First-principles data

According to r²SCAN, CaNb2O6(010) surface [C2/m] (outermost layer CaNb2O6, subsurface CaNb2O6) has a surface energy of 1.02 J/m^2.
According to LDA, Co7Pd2 [P-62m] (remark: doubtful: it includes the strain energy of another functional's geometry) has an E_form of 0.16 eV per atom.
According to r2SCAN+rVV10, Cs8Sb2S [Immm] has a hull distance of 21 meV/atom, a crystal binding energy relative to isolated atoms of 2.10 eV per atom, a mass per unit volume of 4.33 g/cc and a SOC-corrected formation energy of -0.751 eV per atom.
According to r2SCAN with HSE06 band edges, N substituting for O in hafnon (HfSiO4) has a PL band width W(300 K) for electron capture by the 0 state of 0.71 eV.
According to r2SCAN+rVV10, Tl3UGe2Te6 [C2/m] has a magnetic moment of 0.00 μB per atom.
According to r²SCAN, Fe2Ni [Immm] has a spontaneous magnetization of 2.19 T and a spin polarization at the Fermi level of -52 %.
According to r2SCAN shifted to the HSE06 gap, Tb5DyN6 [C2/m] (remark: 4f levels left out) has a calculated energy difference ΔE (absorption onset minus band gap) of 0.37 eV, a direct absorption onset at α = 10 μm⁻¹ of 1.24 eV, an α_direct at λ = 589 nm of 22 per μm and a theoretical maximum power conversion efficiency of a 0.5 μm thick solar cell from direct absorption of 19.4 %.
According to r²SCAN, SrRuO3 [P2_1/m] has a magnetic moment of 0.00 μB per atom. Experimentally, SrRuO3 (orthorhombic perovskite, Pnma) has a saturation moment per atom of 0.28 μB.
At the r2SCAN+rVV10 level, C10H8N14Zn [P-1] shows a hull distance of 377 meV/atom, a crystal binding energy relative to isolated atoms of 4.78 eV per atom and a mass per unit volume of 1.82 g/cc.
According to r²SCAN, CuGaTiSe3 [Cmcm] has a solar absorptivity of the opaque material of 56 %, a visible transmittance T_vis at a film thickness of 10 nm of 34 %, a width of the hyperbolic frequency range of 0.00 eV and an average imaginary part of the interband relative permittivity (800–2500 nm) of 15.
According to r²SCAN, CrB-type YSi (uniaxially strained by -1.5% along [010]) has a length of lattice vector a of 4.301 Å, a lattice parameter b of 10.41 Å, a lattice parameter c of 3.841 Å, a mass per unit volume of 4.520 g/cc, an avg. NN distance rNN of 2.720 Å and a shortest Y–X distance (X in the first shell) of 2.952 Å. Experimentally, YSi (Cmcm) has a = 4.25, c = 3.83 Å (on the paper's own axes). Experimentally, unstrained YSi (Bf, Cmcm) has a density of 4.5 g/cm³.
According to optB88-vdW, Ba2CuNiO4 [C2/m] ((001) biaxial strain, ε∥ = -3%, ε⊥ = 0) has a largest local magnetic moment (spin contribution) of 0.444 Bohr magnetons.
According to HSE06+SOC, n-type conduction in ordered Ba0.75Ca0.25O [Amm2] has a max. power factor/τ (Seebeck magnitude ≥ 100 μV/K, T = 300 K) of 4.2 ×10¹⁰ W/(m K² s) and a max. power factor/τ (Seebeck magnitude ≥ 100 μV/K, T = 600 K) of 27 ×10¹⁰ W/(m K² s).
According to TASK, TaSnSe4 [C2/m] has a density of states within about 0.2 eV of the Fermi energy of 0.373 states/eV per atom.
At the HSE06+SOC level, TiRuGe [Ima2] shows a Seebeck coefficient S (undoped, DOS scattering, 300 K) of 2 uV/K, a Seebeck coefficient S (undoped, DOS scattering, 600 K) of 4 uV/K and a Seebeck coefficient S (undoped, DOS scattering, 900 K) of -5 uV/K.
At the r2SCAN+rVV10 level, hexagonal Ti(10-11) on top of tetragonal Bi2OS2(001) shows a minimum interfacial distance of 2.29 Å.
At the r²SCAN level, BaAu5Si2 [Pnma] shows an orbital-resolved DOS at EF for Ba 5d (eV⁻¹ per Ba atom) of 0.39, an orbital-resolved DOS at EF for Au 5d (eV⁻¹ per Au atom) of 0.059 and an orbital-resolved DOS at EF for Si 3p (eV⁻¹ per Si atom) of 0.31.
At the r²SCAN level, Na6Tl3In [P2_1/m] shows an E_form of -0.14 eV per atom.
At the r²SCAN level, the 193Ir Mössbauer spectrum of ScCoIrAl [F-43m] shows a δ(Ir) relative to metallic Ir of 0.83 mm/s.
According to r²SCAN, a random alloy of Cu3AsS1.5Se2.5 [I-42m] has a volume of 20.1 Å3/atom.
At the r2SCAN+SOC level, n-type conduction in BaPdS2 [Cmcm] (remark: The undoped crystal's own electrons and holes change the coefficient by 10 μV/K or more up to 10¹⁹ per cm³ at 600 K and up to 10²⁰ at 900 K, and the second set's often at heavier doping and lower temperature too. Those values hang on the gap, and on giving electrons and holes the same relaxation time. r2SCAN usually makes a gap too narrow. HSE06 gives these bands a gap of 1.19 eV) shows a thermopower at 600 K for a doping level of 1e+18 cm⁻³ of -145 uV/K, a thermopower at 600 K for a doping level of 1e+19 cm⁻³ of -266 uV/K, a thermopower at 600 K for a doping level of 1e+20 cm⁻³ of -216 uV/K and a thermopower at 600 K for a doping level of 1e+21 cm⁻³ of -114 uV/K.
At the HSE12 level, RhCu(100) surface [I4_1/amd] (t_film = 11.1 Å) (remark: doubtful: it includes the strain energy of another functional's geometry) shows a surface energy of 1.93 J/m^2.
According to r²SCAN, Hf2RuAl3 [R-3m] has an unsigned quadrupole coupling constant (QCC) of Ru of 46.5 MHz, a position of the highest-frequency peak in the ruthenium NQR spectrum of 14.0 MHz, an electric field gradient Vzz at Al of -1.79 ×10²¹ V/m², a ηQ(Al) of 0.10, an unsigned quadrupole coupling constant (QCC) of Al of 6.34 MHz and a position of the highest-frequency peak in the aluminum NQR spectrum of 1.90 MHz.
At the r2SCAN+rVV10 shifted to the HSE06 gap level, LaInSe2 [Amm2] shows a refractive index at 589 nm for light polarized along a of 3.77, a b-axis refractive index at 589 nm of 4.42 and a nc(589 nm) of 4.42.